DFT results

Compound	Space group	Theory	Result
Hf2AgZn3	Fmmm	r2SCAN	ρλ along the worst axis 20.3 ×10⁻¹⁶ Ω m²
La6Co2Zn	Immm	r2SCAN	ρλ along the worst axis 36.6 ×10⁻¹⁶ Ω m²; current spin polarisation P 2 %
VMn2B4	Immm	r2SCAN	ρλ along the worst axis 18.9 ×10⁻¹⁶ Ω m²; current spin polarisation P -6 %
ScNiIn5	P4/mmm	r2SCAN	ρλ along the worst axis 22.2 ×10⁻¹⁶ Ω m²
Cu7Ag2	I4/mmm	r2SCAN	ρλ along the worst axis 8.78 ×10⁻¹⁶ Ω m²
Ta6Mo	C2/m	r2SCAN	ρλ along the worst axis 9.83 ×10⁻¹⁶ Ω m²
Mg4PdCu3	P4/mmm	r2SCAN	ρλ along the worst axis 9.87 ×10⁻¹⁶ Ω m²
Zr3Cu4Ge4	Immm	r2SCAN	ρλ along the worst axis 22.4 ×10⁻¹⁶ Ω m²
La2Au4Al3	Cmce	r2SCAN	ρλ along the worst axis 27.1 ×10⁻¹⁶ Ω m²
CoTi3Se6	R-3	r2SCAN	ρλ along the worst axis 112 ×10⁻¹⁶ Ω m²
Y3Mg8	R-3m	r2SCAN	ρλ along the worst axis 23.9 ×10⁻¹⁶ Ω m²
Mg2Ag2Bi	P4/mbm	r2SCAN	ρλ along the worst axis 11.7 ×10⁻¹⁶ Ω m²
Sr2Ag4In3Ga	P-4m2	r2SCAN	ρλ along the worst axis 22.3 ×10⁻¹⁶ Ω m²
SrRhPtSn2	P4/nmm	r2SCAN	ρλ along the worst axis 40.3 ×10⁻¹⁶ Ω m²
BaRhBiSb	Cmcm	r2SCAN+rVV10	ρλ along the worst axis 40.5 ×10⁻¹⁶ Ω m²
Rh4Zn3Ge	R-3m	r2SCAN	ρλ along the worst axis 14.1 ×10⁻¹⁶ Ω m²